{"compound": "Li₆ZnO₄", "space_group": "P4₂/nmc", "method": "DFT-r2SCAN", "dimensionless Fröhlich parameter α (electrons)": 2.26, "large electron polaron binding energy [meV]": 180.2, "phonon-renormalised electron mass (Fröhlich polaron) [m0]": 0.944, "⟨ħω_LO⟩ [meV]": 77, "clamped-ion dielectric constant ε_∞ for polaron modeling": 2.98, "static relative permittivity ε_s entering the polaron model": 8.3}
{"compound": "Cu₂ZnO₂", "space_group": "I4/mmm", "method": "DFT-r2SCAN", "dimensionless Fröhlich parameter α (electrons)": 0.85, "large electron polaron binding energy [meV]": 43.7, "phonon-renormalised electron mass (Fröhlich polaron) [m0]": 0.940, "Fröhlich coupling constant for holes": 2.22, "hole Fröhlich polaron binding energy E_pol [meV]": 116.7, "effective mass of the large hole polaron [m0]": 12.571}